DFT results

formula & symmetry & system & functional & result \\
\hline
Cu6Sn5 with Pd on 2 of 12 Cu sites and Sb on 2 of 10 Sn sites & - & - & r²SCAN & volume change on formation from the elements -7.13 %; enthalpy of formation -0.123 eV/atom; reaction energy for formation from competing phases 0.0101 eV/atom \\
InAl2PAs2 & P3m1 & - & r²SCAN & minimum optical phonon frequency ω$_{min}$ at the Γ point (imaginary modes negative) 53.23 1/cm; mean linear expansion coefficient α at 300 K 4.205 ppm/K; linear thermal expansion coefficient perpendicular to the c axis at 300 K 4.176 ppm/K; c-axis coefficient of thermal expansion (CTE) at 300 K 4.263 ppm/K; mean Gruneisen parameter ⟨γ⟩ (300 K) 0.595; C$_{P}$(T = 300 K) 133.56 J/(mol K) \\
MgHfRhIr & F-43m & - & r²SCAN & ΔE$_{hull}$ 0.0 meV/atom; cohesive energy 6.08 eV atom⁻¹; total density of states (TDOS) at E$_{F}$ 0.14 per eV per atom; γ$_{bare}$ 1.32 mJ/(mol K²); crystal density 12.98 g/cc; SOC-corrected formation energy -0.912 eV atom⁻¹ \\
PdSe2 & Pa-3 & - & PBEsol+DMFT & electronic heat capacity coefficient 5.088 mJ/(mol K²) \\
orthorhombic TiNbO$_{4}$ & #65 & - & r2SCAN+U & ΔE$_{hull}$ 22 meV/atom; total density of states (TDOS) at E$_{F}$ 0.25 per eV per atom; γ$_{bare}$ 3.54 mJ/(mol K²); crystal density 5.03 g/cc \\
hexagonal SrCaSi & #189 & - & r²SCAN & ΔE$_{hull}$ 41 meV/atom; cohesive energy 3.35 eV atom⁻¹; total density of states (TDOS) at E$_{F}$ 0.006 per eV per atom; γ$_{bare}$ 0.045 mJ/(mol K²); crystal density 2.84 g/cc \\
monoclinic Sc$_{2}$W$_{2}$Si$_{2}$C & #12 & - & r²SCAN & ΔE$_{hull}$ 71 meV/atom; cohesive energy 6.37 eV atom⁻¹; total density of states (TDOS) at E$_{F}$ 0.22 per eV per atom; γ$_{bare}$ 3.64 mJ/(mol K²); crystal density 7.78 g/cc; SOC-corrected formation energy -0.512 eV atom⁻¹ \\
Mg3Ir2Cu & Cmmm & - & r²SCAN & ΔE$_{hull}$ 39 meV/atom; cohesive energy 4.17 eV atom⁻¹; total density of states (TDOS) at E$_{F}$ 0.22 per eV per atom; γ$_{bare}$ 3.12 mJ/(mol K²); crystal density 9.76 g/cc; SOC-corrected formation energy -0.269 eV atom⁻¹ \\
orthorhombic TaPt$_{5}$ & #65 & - & r²SCAN & ΔE$_{hull}$ 9 meV/atom; cohesive energy 6.63 eV atom⁻¹; total density of states (TDOS) at E$_{F}$ 0.68 per eV per atom; γ$_{bare}$ 9.60 mJ/(mol K²); crystal density 20.58 g/cc; SOC-corrected formation energy -0.545 eV atom⁻¹ \\
Ni3Pt & P63/mmc & - & PBEsol+DMFT & electronic heat capacity coefficient 46.36 mJ/(mol K²) \\
L12 TiCo$_{3}$ & #221 & -2.4% equibiaxial strain in (111) & PBEsol+DMFT & electronic heat capacity coefficient 22.672 mJ/(mol K²) \\
orthorhombic ZrRuB$_{4}$ & #65 & - & r²SCAN & ΔE$_{hull}$ 30 meV/atom; cohesive energy 6.78 eV atom⁻¹; total density of states (TDOS) at E$_{F}$ 0.25 per eV per atom; γ$_{bare}$ 3.54 mJ/(mol K²); crystal density 6.86 g/cc \\
YMn2AsN & Cmcm & - & r²SCAN & ΔE$_{hull}$ 41 meV/atom; cohesive energy 4.63 eV atom⁻¹; total density of states (TDOS) at E$_{F}$ 0.40 per eV per atom; γ$_{bare}$ 4.75 mJ/(mol K²); crystal density 6.35 g/cc \\
Ta5Ni & C2/m & - & r²SCAN & ΔE$_{hull}$ 108 meV/atom; cohesive energy 7.43 eV atom⁻¹; total density of states (TDOS) at E$_{F}$ 0.80 per eV per atom; γ$_{bare}$ 11.28 mJ/(mol K²); crystal density 15.82 g/cc; SOC-corrected formation energy -0.026 eV atom⁻¹ \\
trigonal GaB$_{2}$NP$_{2}$ & #156 & - & r²SCAN & minimum optical phonon frequency ω$_{min}$ at the Γ point (imaginary modes negative) 143.9 1/cm; mean linear expansion coefficient α at 300 K 3.365 ppm/K; linear thermal expansion coefficient perpendicular to the c axis at 300 K 3.496 ppm/K; c-axis coefficient of thermal expansion (CTE) at 300 K 3.103 ppm/K; mean Gruneisen parameter ⟨γ⟩ (300 K) 0.776; C$_{P}$(T = 300 K) 94.32 J/(mol K) \\
tetragonal Pt$_{6}$AuAl & #123 & - & r²SCAN & ΔE$_{hull}$ 44 meV/atom; cohesive energy 5.47 eV atom⁻¹; total density of states (TDOS) at E$_{F}$ 1.01 per eV per atom; γ$_{bare}$ 18.96 mJ/(mol K²); crystal density 18.96 g/cc; SOC-corrected formation energy -0.316 eV atom⁻¹ \\
Sc2Ru12P7 & P-6 & temperature: 300 & self-consistent phonons (a learned potential corrected by r2SCAN, on DFT's structure as the potential relaxed it when warm) & vibrational entropy at 300 K from SCPH with an r2SCAN-corrected machine-learning potential 531 J/(mol K); minimum T with no imaginary phonon modes (SCPH + r²SCAN-corrected MLIP) 0.0 K; σ^A (300 K, SCPH, r2SCAN-corrected MLIP, no zero-point motion) 0.16 \\
orthorhombic SrScAsH$_{2}$ & #63 & - & r²SCAN & entropy of lattice vibrations at 50 K 9.0 J/(mol K); entropy of lattice vibrations at 100 K 34.0 J/(mol K); entropy of lattice vibrations at 200 K 76.0 J/(mol K); entropy of lattice vibrations at 298 K 106.5 J/(mol K); entropy of lattice vibrations at 600 K 174.5 J/(mol K); entropy of lattice vibrations at 1000 K 232.5 J/(mol K) \\
Mg6NiRh5 & Immm & - & r²SCAN & ΔE$_{hull}$ 6 meV/atom; cohesive energy 3.93 eV atom⁻¹; total density of states (TDOS) at E$_{F}$ 0.44 per eV per atom; γ$_{bare}$ 12.4 mJ/(mol K²); crystal density 6.82 g/cc \\
monoclinic Sr$_{2}$Ni(SeO$_{3}$)$_{2}$Cl$_{2}$ & #14 & - & r2SCAN+U & entropy of lattice vibrations at 50 K 34 J/(mol K); entropy of lattice vibrations at 100 K 109 J/(mol K); entropy of lattice vibrations at 200 K 242 J/(mol K); entropy of lattice vibrations at 298 K 342 J/(mol K); entropy of lattice vibrations at 600 K 542 J/(mol K); entropy of lattice vibrations at 1000 K 702 J/(mol K) \\
cubic RhSn$_{2}$ & #225 & - & PBEsol+DMFT & electronic heat capacity coefficient 2.742 mJ/(mol K²) \\
Sr3Ni8B8 & P-1 & double counting: fixed, bands: pbesol, kelvin: 600 & PBEsol+DMFT at 600 K with a fixed double counting & DMFT magnetic-ion character of the band-edge states (lesser of the two edge values, 0 if there is no gap or a broad band defines it) 0.00 %; electronic heat capacity coefficient by DMFT 17 mJ/(mol K²) \\
orthorhombic Y$_{2}$IrB$_{6}$ & #55 & - & r²SCAN & ΔE$_{hull}$ 38 meV/atom; cohesive energy 6.52 eV atom⁻¹; total density of states (TDOS) at E$_{F}$ 0.26 per eV per atom; γ$_{bare}$ 5.49 mJ/(mol K²); crystal density 7.47 g/cc; SOC-corrected formation energy -0.687 eV atom⁻¹ \\
tetragonal In$_{2}$Rh & #140 & - & PBEsol+DMFT & electronic heat capacity coefficient 3.801 mJ/(mol K²) \\